Simulation summary

r²SCAN+rVV10 shifted to the HSE06 gap predicts that SmBi3S6 (P21/m) (remark: 4f levels left out) has a calculated onset energy in excess of the band gap Eg of 0.30 eV, a photon energy at which the direct absorption coefficient reaches 10 μm⁻¹ of 2.70 eV, an α at 589 nm (direct transitions only) of 0.38 per μm and a limiting efficiency of a 0.5-micrometre-thick solar cell based on the direct absorption spectrum of 16.1 %. r²SCAN shifted to the HSE06 gap gives AuIrS4 (P2/m, #10) a calculated onset energy in excess of the band gap Eg of 0.44 eV, a photon energy at which the direct absorption coefficient reaches 10 μm⁻¹ of 1.86 eV, an α at 589 nm (direct transitions only) of 18 per μm and a limiting efficiency of a 0.5-micrometre-thick solar cell based on the direct absorption spectrum of 19.8 %. r²SCAN shifted to the HSE06 gap + spin-orbit coupling gives CsMg4BiSb2 (P4/mmm, #123) a calculated onset energy in excess of the band gap Eg of 0.88 eV, a photon energy at which the direct absorption coefficient reaches 10 μm⁻¹ of 2.47 eV, an α at 589 nm (direct transitions only) of 3.3 per μm and a limiting efficiency of a 0.5-micrometre-thick solar cell based on the direct absorption spectrum of 12.5 %. r²SCAN+U shifted to the HSE06 gap gives Tl2CuUBr8 (P2/m, #10) a calculated onset energy in excess of the band gap Eg of 0.05 eV, a photon energy at which the direct absorption coefficient reaches 10 μm⁻¹ of 1.33 eV, an α at 589 nm (direct transitions only) of 2.2 per μm and a limiting efficiency of a 0.5-micrometre-thick solar cell based on the direct absorption spectrum of 30.3 %.